First-principles data

According to DFT (r2SCAN), rhombohedral BaPdCuGa (space group R3m, no. 160) has a hull distance of 48 meV/atom, a crystal binding energy relative to isolated atoms of 3.70 eV atom⁻¹, a density of states at the Fermi level of 0.63 per eV per atom, a γ_band of 5.92 mJ/(mol K²) and a D_calc of 6.70 g cm⁻³.
According to PBEsol+DMFT, trigonal ordered WVS0.5Te3.5 (space group P3m1, no. 156) (+2% biaxial strain in the (0001) plane, other dimensions held) has a Sommerfeld coefficient γ of 19.974 mJ/(mol K²).
According to PBEsol+DMFT, SrPd2P4 (space group I4/mmm) has a Sommerfeld coefficient γ of 2.569 mJ/(mol K²).
At the DFT (r2SCAN) level, monoclinic CaCu2In2 (space group C2/m, no. 12) shows a hull distance of 80 meV/atom, a crystal binding energy relative to isolated atoms of 3.21 eV atom⁻¹, a density of states at the Fermi level of 0.46 per eV per atom, a γ_band of 5.45 mJ/(mol K²) and a D_calc of 6.23 g cm⁻³.
According to r2SCAN+U, monoclinic InCrF4 (space group C2/c, no. 15) has a heat capacity C_v at 50 K of 34.8 J/(mol K), a heat capacity C_v at 100 K of 69.6 J/(mol K), a heat capacity C_v at 200 K of 109.8 J/(mol K), a heat capacity C_v at 298 K of 127.2 J/(mol K), a heat capacity C_v at 600 K of 143.4 J/(mol K) and a heat capacity C_v at 1000 K of 147.0 J/(mol K).
According to DFT (r2SCAN), hexagonal SrAg6In4 (space group P-6, no. 174) has a hull distance of 34 meV/atom, a crystal binding energy relative to isolated atoms of 2.78 eV atom⁻¹, a density of states at the Fermi level of 0.40 per eV per atom, a γ_band of 10.4 mJ/(mol K²) and a D_calc of 8.13 g cm⁻³.
At the PBEsol+DMFT level, tetragonal TiAuIn2 (space group P4/mmm, no. 123) (-3.6% uniaxial strain along [001], other dimensions held) shows a Sommerfeld coefficient γ of 5.612 mJ/(mol K²).
According to DFT (r2SCAN), tetragonal ScZrAuIn (space group P4mm, no. 99) has a hull distance of 71 meV/atom, a crystal binding energy relative to isolated atoms of 4.46 eV atom⁻¹, a density of states at the Fermi level of 0.77 per eV per atom, a γ_band of 7.20 mJ/(mol K²), a D_calc of 8.96 g cm⁻³ and a SOC-corrected formation energy of -0.598 eV atom⁻¹.
At the DFT (r2SCAN) level, HfTi3Sb2As2 (space group P3m1) shows a hull distance of 2 meV/atom, a crystal binding energy relative to isolated atoms of 4.77 eV atom⁻¹, a density of states at the Fermi level of 0.38 per eV per atom, a γ_band of 7.12 mJ/(mol K²), a D_calc of 7.51 g cm⁻³ and a SOC-corrected formation energy of -0.867 eV atom⁻¹.
At the r2SCAN+rVV10 level, BaSrAgBi (space group F-43m) shows a vibrational contribution to the entropy at 50 K of 54.0 J/(mol K), a vibrational contribution to the entropy at 100 K of 111.2 J/(mol K), a vibrational contribution to the entropy at 200 K of 177.2 J/(mol K), a vibrational contribution to the entropy at 298 K of 216.4 J/(mol K), a vibrational contribution to the entropy at 600 K of 285.6 J/(mol K) and a vibrational contribution to the entropy at 1000 K of 336.4 J/(mol K).
According to r2SCAN+rVV10, monoclinic MgBe2Te3 (space group Cc, no. 9) has a vibrational contribution to the entropy at 50 K of 25.2 J/(mol K), a vibrational contribution to the entropy at 100 K of 66.6 J/(mol K), a vibrational contribution to the entropy at 200 K of 132.6 J/(mol K), a vibrational contribution to the entropy at 298 K of 181.8 J/(mol K), a vibrational contribution to the entropy at 600 K of 279.0 J/(mol K) and a vibrational contribution to the entropy at 1000 K of 354.0 J/(mol K).
According to DFT (r2SCAN), orthorhombic HfTiMn (space group Amm2, no. 38) has a hull distance of 38 meV/atom, a crystal binding energy relative to isolated atoms of 4.82 eV atom⁻¹, a density of states at the Fermi level of 0.99 per eV per atom, a γ_band of 6.99 mJ/(mol K²), a D_calc of 8.92 g cm⁻³ and a SOC-corrected formation energy of -0.070 eV atom⁻¹.
At the r2SCAN+rVV10 level, amorphous (SiO2)0.436(Al2O3)0.212(HfO2)0.352 (remark: a learned potential made the glass) shows a S_vib(300 K) of 1.89 k_B per atom and a zero-point vibrational energy of 89.0 meV/atom.
At the PBEsol+DMFT level, α-TiO (space group C2/m, no. 12) shows a Sommerfeld coefficient γ of 1.734 mJ/(mol K²).
According to DFT (r2SCAN), orthorhombic Y11Co4In9 (space group Cmmm, no. 65) has a hull distance of 12 meV/atom, a crystal binding energy relative to isolated atoms of 4.07 eV atom⁻¹, a density of states at the Fermi level of 0.49 per eV per atom, a γ_band of 27.8 mJ/(mol K²) and a D_calc of 6.50 g cm⁻³.
According to PBEsol+DMFT, monoclinic Ti2Al3 (space group C2/m, no. 12) has a Sommerfeld coefficient γ of 14.255 mJ/(mol K²).
At the DFT (r2SCAN) level, Nb3Rh2Pt (space group P4/mmm) shows a hull distance of 20 meV/atom, a crystal binding energy relative to isolated atoms of 6.51 eV atom⁻¹, a density of states at the Fermi level of 0.79 per eV per atom, a γ_band of 11.16 mJ/(mol K²), a D_calc of 11.9 g cm⁻³ and a SOC-corrected formation energy of -0.534 eV atom⁻¹.
At the DFT (r2SCAN) level, monoclinic Y5UN6 (space group C2/m, no. 12) shows a hull distance of 0.0 meV/atom, a crystal binding energy relative to isolated atoms of 6.48 eV atom⁻¹, a density of states at the Fermi level of 0.33 per eV per atom, a γ_band of 9.4 mJ/(mol K²), a D_calc of 7.30 g cm⁻³ and a SOC-corrected formation energy of -1.922 eV atom⁻¹.
According to DFT (r2SCAN), trigonal ordered LaCo2Ga0.5Al0.5 (space group P-3m1, no. 164) has a hull distance of 98 meV/atom, a crystal binding energy relative to isolated atoms of 4.38 eV atom⁻¹, a density of states at the Fermi level of 0.57 per eV per atom, a γ_band of 5.40 mJ/(mol K²) and a D_calc of 6.45 g cm⁻³.
At the DFT (r2SCAN) level, CePS (space group Pnma) shows a hull distance of 0.0 meV/atom, a crystal binding energy relative to isolated atoms of 5.27 eV atom⁻¹, a density of states at the Fermi level of 0.17 per eV per atom, a γ_band of 1.17 mJ/(mol K²) and a D_calc of 5.04 g cm⁻³.
According to DFT (r2SCAN), orthorhombic CrMn6Co5 (space group Cmmm, no. 65) has a hull distance of 30 meV/atom, a crystal binding energy relative to isolated atoms of 4.03 eV atom⁻¹, a density of states at the Fermi level of 0.61 per eV per atom, a γ_band of 17.2 mJ/(mol K²) and a D_calc of 7.91 g cm⁻³.
According to DFT (r2SCAN), orthorhombic BaAuGa2Si (space group Imm2, no. 44) has a hull distance of 57 meV/atom, a crystal binding energy relative to isolated atoms of 3.65 eV atom⁻¹, a density of states at the Fermi level of 0.34 per eV per atom, a γ_band of 3.95 mJ/(mol K²), a D_calc of 7.64 g cm⁻³ and a SOC-corrected formation energy of -0.496 eV atom⁻¹.
According to PBEsol+DMFT, orthorhombic RuCo2Pt2Al5 (space group Amm2, no. 38) has a Sommerfeld coefficient γ of 9.36 mJ/(mol K²).
At the DFT (r2SCAN) level, orthorhombic CaSn5 (space group Immm, no. 71) shows a hull distance of 98 meV/atom, a crystal binding energy relative to isolated atoms of 3.24 eV atom⁻¹, a density of states at the Fermi level of 0.41 per eV per atom, a γ_band of 5.82 mJ/(mol K²), a D_calc of 6.24 g cm⁻³ and a SOC-corrected formation energy of -0.176 eV atom⁻¹.
According to r2SCAN+DMFT at 600 K with a fixed double counting, orthorhombic La2Co3NiB4 (space group C222, no. 21) (double counting: fixed, bands: r2scan, kelvin: 600) has a minimum of the magnetic-ion character at the VBM and at the CBM (DMFT, 0 if gapless or if the gap is set by a wide band) of 0.00 % and an electronic heat capacity coefficient by DMFT of 9 mJ/(mol K²).
According to PBEsol+DMFT, orthorhombic Nb2WIrO8 (space group Imm2, no. 44) has a Sommerfeld coefficient γ of 14.89 mJ/(mol K²).
According to DFT (r2SCAN), orthorhombic Au3Sb (space group Cmcm, no. 63) has a hull distance of 116 meV/atom, a crystal binding energy relative to isolated atoms of 3.11 eV atom⁻¹, a density of states at the Fermi level of 0.29 per eV per atom, a γ_band of 2.68 mJ/(mol K²), a D_calc of 14.93 g cm⁻³ and a SOC-corrected formation energy of 0.108 eV atom⁻¹.
According to DFT (r2SCAN), Hf4MnBi2 (space group I4/mcm) has a hull distance of 0.0 meV/atom, a crystal binding energy relative to isolated atoms of 5.06 eV atom⁻¹, a density of states at the Fermi level of 0.48 per eV per atom, a γ_band of 7.91 mJ/(mol K²), a D_calc of 12.24 g cm⁻³ and a SOC-corrected formation energy of -0.287 eV atom⁻¹.
At the DFT (r2SCAN) level, tetragonal ScCoCuSi2 (space group I-4m2, no. 119) shows a hull distance of 60 meV/atom, a crystal binding energy relative to isolated atoms of 4.97 eV atom⁻¹, a density of states at the Fermi level of 0.31 per eV per atom, a γ_band of 3.65 mJ/(mol K²) and a D_calc of 5.27 g cm⁻³.
According to DFT (r2SCAN), tetragonal MnPd5Sb (space group P4/mmm, no. 123) has a hull distance of 8 meV/atom, a crystal binding energy relative to isolated atoms of 4.18 eV atom⁻¹, a density of states at the Fermi level of 0.26 per eV per atom, a γ_band of 4.34 mJ/(mol K²), a D_calc of 10.09 g cm⁻³ and a SOC-corrected formation energy of -0.424 eV atom⁻¹.
At the DFT (r2SCAN) level, Rh2IrPt9 (space group P4/mmm) shows a hull distance of 38 meV/atom, a crystal binding energy relative to isolated atoms of 5.74 eV atom⁻¹, a density of states at the Fermi level of 1.68 per eV per atom, a γ_band of 47.5 mJ/(mol K²), a D_calc of 19.94 g cm⁻³ and a SOC-corrected formation energy of 0.014 eV atom⁻¹.
According to DFT (r2SCAN), Y5Ir4Pd (space group P4/mmm) has a hull distance of 6 meV/atom, a crystal binding energy relative to isolated atoms of 6.20 eV atom⁻¹, a density of states at the Fermi level of 0.35 per eV per atom, a γ_band of 8.2 mJ/(mol K²), a D_calc of 10.84 g cm⁻³ and a SOC-corrected formation energy of -0.860 eV atom⁻¹.